{"compound": "Mn3Rb2S4", "space_group": "Ibam, #72", "method": "r2SCAN+rVV10", "magnetic moment [μB per atom]": 0.0}
{"compound": "CuPt4Sn3Sr2", "space_group": "P-4m2, #115", "method": "DFT-r2SCAN", "real part of the relative permittivity at 633 nm": -5.6, "absorptive part ε2 of the complex permittivity for 633 nm light": 9.7}
{"compound": "CaHfSb2", "space_group": "R3m, #160", "method": "DFT-HSE06", "lowest Γ-point phonon frequency excluding acoustic modes (imaginary reported as negative) [cm-1]": 101.0}
{"compound": "Rh2TiW3", "space_group": "Fmm2, #42", "method": "DFT-HSE06", "density of electronic states g(E) within roughly 0.2 eV on either side of the Fermi level [states/eV per atom]": 0.614}
{"compound": "Ba3NaO6Ru", "space_group": "R-3c, #167", "method": "DFT-r2SCAN", "magnetic moment [μB per atom]": 0.0}
{"compound": "Ge3OTi5", "space_group": "P6_3/mcm, #193", "method": "DFT-r2SCAN", "coefficient of thermal expansion (CTE) in the a direction at 300 K [ppm/K]": 7.4, "b-axis CTE at 300 K [ppm/K]": 7.4, "c-axis CTE at 300 K [ppm/K]": 15.5}
{"compound": "S2TeY2", "space_group": "Immm, #71", "system": "positive charge carriers (holes)", "method": "HSE06 with spin–orbit coupling", "thermoelectric power at 600 K and a carrier density of 1e+18 cm⁻³ [μV K⁻¹]": 651, "thermoelectric power at 600 K and a carrier density of 1e+19 cm⁻³ [μV K⁻¹]": 455, "thermoelectric power at 600 K and a carrier density of 1e+20 cm⁻³ [μV K⁻¹]": 274, "thermoelectric power at 600 K and a carrier density of 1e+21 cm⁻³ [μV K⁻¹]": 130}
{"compound": "α-titanium", "system": "dilute Fe impurity", "method": "DFT-r2SCAN", "remark": "it replaces Ti", "impurity solution energy relative to its pure element [eV]": 0.47, "dissolution energy at saturation [eV]": 0.93, "relaxation volume ΔV_rel [Å³ per solute atom]": -5.2, "solute magnetic moment [μB]": 3.0}
{"compound": "Bi2CaF8", "space_group": "I4/mmm, #139", "method": "DFT-r2SCAN", "energy above the ground-state hull [meV atom⁻¹]": 72, "atomisation energy per atom [eV per atom]": 4.23, "mass density [g/cm³]": 5.85, "ΔEf with SOC [eV per atom]": -2.873}
{"compound": "NTaW", "space_group": "P4/nmm, #129", "method": "r2SCAN-L", "density of electronic states g(E) within roughly 0.4 eV on either side of the Fermi level [states/eV per atom]": 0.236}
{"compound": "SnSe3", "space_group": "P21/m", "method": "r2SCAN+rVV10", "400–700 nm absorption cross section per volume of a sphere in water in the small-particle limit [μm²/μm³]": 20, "700–1350 nm absorption cross section per volume of a sphere in water in the small-particle limit [μm²/μm³]": 5.8}
{"compound": "Mo3O8Sr2", "space_group": "P6_3mc, #186", "method": "r2SCAN+U", "four-phonon contribution to the total scattering rate of heat-carrying phonons at 300 K (BTE, r2SCAN+U) [%]": 2.3, "gain in phonon thermal conductivity at 300 K with a single isotope per element (r2SCAN with a Hubbard U) [%]": 1.0}
{"compound": "AgAu2Mg", "space_group": "I-4m2, #119", "method": "DFT-r2SCAN", "wavelength of the dip in R(λ) [nm]": 430, "R_min at the reflectivity dip [%]": 42}
{"compound": "CsNpCuPo3", "space_group": "Cmcm", "method": "r2SCAN+rVV10", "E_f [eV per atom]": -0.8}
{"compound": "CdGaSbS", "space_group": "R3m", "system": "neutral Cd vacancy, Cd-rich", "method": "r2SCAN+rVV10", "formation energy before relaxation [eV]": 2.43, "ΔM_tot [μB]": 0.0}
{"compound": "K3Np2Se6V", "space_group": "C2/m, #12", "method": "r2SCAN+rVV10", "size of the spin moment per vanadium atom with spin-orbit interaction included [μB]": 2.48, "total spin magnetic moment with spin-orbit coupling [μB per formula unit]": 2.02}
{"compound": "InLa3O6", "space_group": "Cmc2_1, #36", "system": "missing oxygen atom, Wyck. 8b, frac. coords. 0.16 0.01 0.27", "method": "r2SCAN with HSE06 band edges", "remark": "further charges may be stable", "unpaired-electron count n_unp at a net charge of +2": 0.00, "unpaired-electron count n_unp at a net charge of +1": 1, "unpaired-electron count n_unp at a net charge of 0": 0.00}
{"compound": "Li4Ca(BO3)2", "space_group": "Pnnm", "system": "Si on B's site", "method": "r2SCAN with HSE06 band edges", "unpaired-electron count n_unp at a net charge of +1": 0.00, "unpaired-electron count n_unp at a net charge of 0": 1, "unpaired-electron count n_unp at a net charge of -1": 0.00}
{"compound": "(100) Al3AsTe3 surface", "space_group": "Cm, #8", "method": "r2SCAN+rVV10", "surface energy [J m-2]": 0.6}
{"compound": "aluminum sulfide", "space_group": "R-3c, #167", "method": "DFT-PBEsol", "bulk modulus B0 [GPa]": 103}
{"compound": "Cs2Se4TlV", "space_group": "I-42m, #121", "system": "under 1 GPa", "method": "evGW0@PBEsol", "computed minimum vertical band gap [eV]": 3.456}
{"compound": "α-AgSbS2", "space_group": "C2/c", "system": "F on S's site, site 8f at 0.14 0.15 0.7", "method": "r2SCAN with HSE06 band edges", "unpaired-electron count n_unp at a net charge of +1": 0.00, "unpaired-electron count n_unp at a net charge of 0": 1, "unpaired-electron count n_unp at a net charge of -1": 0.00}
{"compound": "BaCoCm2S5", "space_group": "I4/mcm, #140", "method": "r2SCAN shifted to the HSE06 gap", "static refractive index n(0)": 2.59, "high-frequency dielectric constant ε∞": 6.71, "index of refraction n for 589 nm light": 2.88, "optical anisotropy Δn in the long-wavelength limit": 0.058, "589 nm birefringence": 0.242, "threshold energy for direct absorption of 1 per micrometer [eV]": 2.26}
{"compound": "MnPd6Sn", "space_group": "P4/mmm, #123", "method": "DFT-r2SCAN", "E_f [eV per atom]": -0.4}
{"compound": "CsNbMoO6", "space_group": "P3", "method": "DFT-r2SCAN", "E_f [eV per atom]": -2.5}
{"compound": "Ag3CuBr8", "space_group": "R-3m", "method": "GFN1-xTB (tight binding)", "density of electronic states g(E) within roughly 0.4 eV on either side of the Fermi level [states/eV per atom]": 0.771}
{"compound": "HfS3Sn", "space_group": "Pnma, #62", "system": "substitutional indium on the tin site", "method": "DFT-HSE06", "transition level ε(+1/0) measured from the VBM [eV]": 0.61, "transition level ε(+1/0) measured down from the CBM [eV]": 1.06, "transition level ε(0/−1) measured from the VBM [eV]": 0.76, "transition level ε(0/−1) measured down from the CBM [eV]": 0.91}
{"compound": "RaAuAmSe3", "space_group": "Cmcm", "method": "r2SCAN+rVV10", "resistivity–mean free path product along the worst axis [×10⁻¹⁶ Ω m²]": 182, "transport spin polarization [%]": 100}
{"compound": "NiTi3", "space_group": "Pm-3n, #223", "method": "DFT-r2SCAN", "real part of the relative permittivity at 633 nm": -10, "absorptive part ε2 of the complex permittivity for 633 nm light": 29}
{"compound": "Bi2Mg2Sr", "space_group": "P-3m1, #164", "method": "r2SCAN with spin–orbit coupling", "remark": "The undoped crystal's own electrons and holes change the coefficient by 10 μV/K or more up to 10¹⁸ per cm³ at 600 K and up to 10¹⁹ at 900 K, and the second set's often at heavier doping and lower temperature too. Those values hang on the gap, and on giving electrons and holes the same relaxation time. r2SCAN usually makes a gap too narrow. HSE06 gives these bands a gap of 0.50 eV", "undoped Seebeck coefficient at 600 K [μV K⁻¹]": -92, "undoped Seebeck coefficient at 900 K [μV K⁻¹]": -86}
{"compound": "Ir2LaZn5", "space_group": "Immm, #71", "method": "DFT-r2SCAN", "plasma frequency ωp [eV]": 4.47, "root-mean-square Fermi velocity [×10⁵ m/s]": 6.47, "resistivity–mean free path product (ρλ) [×10⁻¹⁶ Ω m²]": 16.6, "minimum plasma energy ħω_p [eV]": 3.80, "ωp,max [eV]": 5.10, "resistivity scaling figure of merit ρλ for the best axis [×10⁻¹⁶ Ω m²]": 12.0}
{"compound": "InxGa1−xSb (x = 0.0625)/AlxGa1−xSb (x = 0.0625) heterojunction on a (001) InAs substrate", "method": "HSE06 with spin–orbit coupling", "conduction-band offset (Al0.0625Ga0.9375Sb minus In0.0625Ga0.9375Sb) [eV]": 0.0843, "valence-band offset (In0.0625Ga0.9375Sb minus Al0.0625Ga0.9375Sb) [eV]": 0.0511, "computed band gap of In0.0625Ga0.9375Sb [eV]": 0.516, "computed band gap of Al0.0625Ga0.9375Sb [eV]": 0.652}